| Formula | Space group | Functional | Remark | Result |
|---|---|---|---|---|
| ZnO | F-43m | PET-OMat-S (machine-learned potential) | - | volume of the unit cell (Z = 4) 99.17 Å³ |
| Al₄P₃As | Amm2 | PET-OMAD-S (machine-learned potential) | - | volume of the unit cell (16 atoms) 336.6 Å³; volume per atom 21.04 Å³ |
| GaCo₄Fe₃ | Im3̄m | r2SCAN | - | volume of the unit cell (16 atoms) 183.5 Å³; volume per atom 11.47 Å³ |
| Ca₂SCl₂ | R3̄m | HSE06+D3(BJ) | - | volume of the unit cell (hexagonal axes) 370.9 Å³; number of formula units Z 3; volume per atom 24.73 Å³ |
| ScHfNb2C4 | P2/m | r2SCAN | - | volume of the unit cell 94.16 Å³; number of atoms in the cell 8 |
| Sn₂Cu₅Te₇ | C2 | r2SCAN+rVV10 | - | volume of the unit cell (28 atoms) 771.7 Å³ |
| In3PAs2 | P3m1 | SevenNet-0 (machine-learned potential) | - | volume of the unit cell 170.5 Å³; number of atoms in the cell 6 |
| NbAs (niobium arsenide) | P6̄m2 | r2SCAN | - | volume of the unit cell (Z = 1) 35.20 Å³; volume per atom 17.60 Å³ |
| Al₄CuLi₄Si₃ | P4̄3m | r2SCAN | - | volume of the unit cell (Z = 1) 203.8 Å³ |
| GaZnAg₆ | P4/mmm | HSE06 | - | volume of the unit cell 137.0 Å³; number of atoms in the cell 8 |
| Mg3Cd2ZnTe6 | P-4m2 | PET-OMAD-S (machine-learned potential) | - | volume of the unit cell (12 atoms) 392.6 Å³ |
| rocksalt magnesium telluride | - | PET-MAD-S 1.6+D3(BJ) (machine-learned potential) | - | volume of the unit cell (Z = 4) 205.9 Å³ |
| MnAgSe₂ | I4̄2d | BEEF-vdW | not the ground state | volume of the unit cell (Z = 4) 413.4 Å³; volume per atom 25.84 Å³ |
| Ca6Al3GaAs8 | P1 | LDA | - | volume of the unit cell (18 atoms) 413.6 Å³ |
| Ag₈Na₃Rb | R3m | r2SCAN | - | volume of the unit cell (hexagonal axes) 787.0 Å³; number of formula units Z 3; volume per atom 21.86 Å³ |
| Li₃Pt₃Ca₅Sr | Cm | PBEsol | - | volume of the unit cell 661.2 Å³; number of formula units Z 2; volume per atom 27.55 Å³ |